Compound	Space group	System	Theory	Remark	Result
SrMoO4 (112)/Fe (110) interface	-	-	r²SCAN+rVV10	this method failed a lab check: a work of adhesion's change between two substrates	work of separation (WoS) 1.11 J m⁻²; effective work of adhesion min(W_sep, 2γ_metal) 1.11 J m⁻²; θ_c 128 °
Au2AgAl	P4/mmm	-	WC	-	N(E) within ~0.2 eV of E_F 0.266 states/eV per atom
CoPtAgCu	Pmm2	-	DFT-HSE06	-	mean atomic volume 15 Å³/atom
HgCd2Se3	Cc	point defect Se_Hg, under the most favorable growth conditions for the defect	r²SCAN+rVV10 with HSE06 band edges	further charges may be stable	defect formation energy at mid-gap 1.49 eV
Au3NbTe4	P-43m	point defect Co_Nb	DFT-HSE06	-	E(0/1-) - E_VBM 0.18 eV; E_CBM - E(0/1-) 1.39 eV; E(1-/3-) - E_VBM 0.61 eV; E_CBM - E(1-/3-) 0.97 eV
Cd3In2GaP3Se3	Cm	-	DFT-PBEsol	-	orientationally averaged effective hole mass (harmonic average) 0.126 m0; polycrystalline shear modulus in the Voigt-Reuss-Hill approximation 25.33 GPa; polycrystalline Young's modulus (Hill) 66.75 GPa; maximum zone-centre vibrational frequency of the computational cell 343.8 1/cm; E_mix (ref. CdInPSe and CdGaPSe, both R3m) -2.749 meV per atom; VRH Poisson's ratio 0.318
WN2H	P3m1	-	DFT-r2SCAN	-	minimum principal-axis plasma energy ħω_p,min 0.61 eV; middle principal plasma frequency normalised by the highest 1; fraction of incident solar radiation absorbed by a flat surface 65 %; visible light transmission (VLT) at 10 nm film thickness 41 %; negative of the ratio of the real to the imaginary part of the permittivity at 633 nm 0.00; reflectance (633 nm) 34 %
(10-14)-oriented Ba2PI surface	R-3m	-	DFT-r2SCAN	on (10−14), next to Ba and P	energy barrier for dissociating gaseous H2 on the surface (r²SCAN) 0.34 eV; DFT-r2SCAN reaction barrier for H2 dissociation from the adsorbed molecular precursor 0.42 eV; r2SCAN transition-state energy for H2 dissociation 0.34 eV; DFT-r2SCAN energy of side-by-side H2 dissociation products 0.33 eV
ZnGaRhO4	Fd-3m	random-alloy phase	DFT-r2SCAN	-	mean atomic volume 11 Å³/atom
(110)-oriented antifluorite Li2Se surface	-	Li2Se termination above Li2Se	DFT-r2SCAN	-	displacement of surface lithium atoms away from the middle of the slab -0.14 Å; displacement of surface selenium atoms away from the middle of the slab -0.03 Å
Cu3ScO6	Ia-3	-	r²SCAN+U	-	crystallographic density D_x 4.52 g/cc; ΔE vs. competing phases 248 meV per atom
Sr2MnNbO6	C2/c	-	r²SCAN+U	-	AFM–PM transition temperature T_N 44 K; magnetic ordering temperature in the mean-field approximation 84 K; Weiss constant θ 10 K; total magnon bandwidth W_mag 20 meV; fastest spin-wave speed 7.8 km s⁻¹; magnon velocity (minimum) 0.99 km s⁻¹